DFT results

1. monoclinic LaBO3, evaluated at temperature T = 300 K: r2SCAN lattice thermal conductivity κ_L in the a direction 2.9 W m⁻¹ K⁻¹, κ_L along b 2.5 W m⁻¹ K⁻¹, phonon thermal conductivity parallel to c 1.8 W m⁻¹ K⁻¹
2. rhombohedral NiScF6 (R-3, No. 148), evaluated at temperature T = 300 K: r2SCAN+U phonon thermal conductivity (κ_ph) 5.7 W m⁻¹ K⁻¹, k_L (no isotope scattering) 5.7 W m⁻¹ K⁻¹, lattice thermal conductivity of a polycrystal with 100 nm grains 4.8 W m⁻¹ K⁻¹, lattice heat diffusivity 2.1 mm²/s, C_V 2.66 MJ/(m³ K), heat-capacity-weighted phonon–phonon linewidth in per cent of frequency 2.9
3. tetragonal Zn2MnO4 (P4322, No. 95), evaluated at temperature T = 600 K: r2SCAN+U phonon thermal conductivity (κ_ph) 5.6 W m⁻¹ K⁻¹, k_L (no isotope scattering) 5.7 W m⁻¹ K⁻¹, lattice thermal conductivity of a polycrystal with 100 nm grains 3.4 W m⁻¹ K⁻¹, lattice heat diffusivity 1.5 mm²/s, C_V 3.72 MJ/(m³ K), heat-capacity-weighted phonon–phonon linewidth in per cent of frequency 4.0
4. trigonal Mo2C (P-31m, No. 162), evaluated at temperature T = 600 K: r2SCAN (remark: metallic, and in good metals electrons carry most of the heat; by r2SCAN, their part is 15 W/(m K) at 300 K; the lattice part leaves out scattering by electrons, so may be too high) phonon thermal conductivity (κ_ph) 8.7 W m⁻¹ K⁻¹, k_L (no isotope scattering) 11 W m⁻¹ K⁻¹, lattice thermal conductivity of a polycrystal with 100 nm grains 6.5 W m⁻¹ K⁻¹, lattice heat diffusivity 2.8 mm²/s, C_V 3.11 MJ/(m³ K), heat-capacity-weighted phonon–phonon linewidth in per cent of frequency 0.52